Within r2SCAN, GaNi15Mn4 (P4/mmm, #123) is found to have a field gradient Vzz (Ga) of 0.03 ×10²¹ V/m².
Within r2SCAN, chalcopyrite zinc germanium diarsenide is found to have a binding energy of a hydrogen-like donor of 2.6 meV, an orbital radius of a hydrogen-like donor of 182.3 Å and a static permittivity that screens a point charge of 15.1.
Within r2SCAN, CaYCu3 (Cmcm) is found to have a nearest neighbours (Cu–Cu) of 2.37 Å, a nearest neighbours (Ca–Cu) of 2.92 Å and a nearest neighbours (Y–Cu) of 2.99 Å.
K substituting for Sr in SrPdF4 (I4/mcm) (1 in 4) was studied in PBEsol, where its substitution energy equals 4.32 eV.
ordered RuAl0.5Ga0.5 (P4/mmm, #123) was studied in r2SCAN (remark: without LO-TO splitting), where its highest zone-center phonon frequency equals 331 cm⁻¹.
Sn3Zn2O8 (P6_3mc, #186) (300 K) was studied in r2SCAN, where its lattice thermal conductivity (a) equals 9.2 W/(m K), its lattice thermal conductivity (b) equals 9.2 W/(m K) and its lattice thermal conductivity (c) equals 5.2 W/(m K).
RuNO2F6 (Cmmm, #65) (at 6 GPa) was studied in HSE06+D3(BJ), where its calculated band gap equals 3.48 eV.
Within r2SCAN, In2Mg6N (P4/mmm, #123) is found to have a unscreened plasma energy of free electrons of 5.19 eV, a least unscreened plasma energy over polarisations of 4.94 eV, a lowest plasmon of 12.20 eV, a plasmonic quality −ε1/ε2 at 633 nm of 0.37, a sunlight absorbed by an opaque piece of 32 % and a daylight through a 10 nm film of 19 %.